Ba2MoO5 (011) (P1), top layer O (out of BaO), then O, MoO, Ba (out of BaO) and O by r²SCAN → mean surface energy γ 0.43 J/m², energy of filled surface states above the top of the valence band 0.25 eV, onset of empty surface states below the bulk CB edge 0.11 eV, mean tensile surface stress averaged over in-plane directions 0.3 N/m
Fe4Pt3Mn (C2/m) by HSE06 (remark: doubtful: it includes the strain energy of another functional's geometry) → formation enthalpy -0.3 eV atom⁻¹
Zr3TiN (P2_1/m) by r²SCAN → formation enthalpy -0.7 eV atom⁻¹
MgAgAuIn (F-43m) by r²SCAN → unscreened Drude plasma energy 7.73 eV, energy of the lowest plasmon mode 10.83 eV, negative of the ratio of the real to the imaginary part of the permittivity at 633 nm 0.39, percentage of solar radiation absorbed by an opaque slab 26 %, visible transmittance T_vis at a film thickness of 10 nm 13 %, mean interband ε″ (800–2500 nm) 19
Cs2GeF2Br2Cl2 (Fmmm) by HSE06 (remark: doubtful: two programs disagree under PBEsol) → a-axis lattice constant 10.15 Å
Mn5Pd6Ge (C2/m) by r²SCAN → product of resistivity and electron mean free path along the least favourable axis 30.4 ×10⁻¹⁶ Ω m², current spin polarisation P 14 %
NiGa2TeO6 (C2/c) by r²SCAN+U → number of electrons in occupied 5s states per Te atom 1.5, normalized first moment of the occupied Te 5s projected density of states about the VBM -8.65 eV, number of electrons in occupied 5p states per Te atom 1.8, normalized first moment of the occupied Te 5p projected density of states about the VBM -5.04 eV, number of electrons in occupied 2p states per O atom 5.0, normalized first moment of the occupied O 2p projected density of states about the VBM -3.34 eV
Zn2GeSiAs4 (I-42m) by optB88-vdW (remark: doubtful: it includes the strain energy of another functional's geometry) → formation enthalpy -0.1 eV atom⁻¹
Sc4AsPSe2 (P2/m) by r²SCAN → unscreened Drude plasma energy 4.27 eV, smallest principal Drude plasma energy ħω_p 3.59 eV, energy of the lowest plasmon mode 1.46 eV, spectral width of the transmission window above the plasmon 0.00 eV, percentage of solar radiation absorbed by an opaque slab 60 %, visible transmittance T_vis at a film thickness of 10 nm 53 %
ZrAl2Si (I4/mmm) by r²SCAN → intraband plasma frequency 4.79 eV, rms band velocity at the Fermi level 6.05 ×10⁵ m/s, ρ0 × λ 13.6 ×10⁻¹⁶ Ω m², lowest Drude plasma frequency 4.48 eV, max. plasma freq. 5.35 eV, ρλ product along the best axis 11.5 ×10⁻¹⁶ Ω m²
CoNi4 (I4/m) by PBEsol → density 9.403 g/cm³, mean nearest-neighbor separation 2.439 Å, a-axis lattice constant 5.477 Å, lattice parameter c 3.459 Å, average distance from the Co site to its 12 nearest neighbors 2.446 Å
CoGaGe (F-43m) by PBEsol (remark: without LO-TO splitting) → highest Γ-point phonon frequency 227 cm⁻¹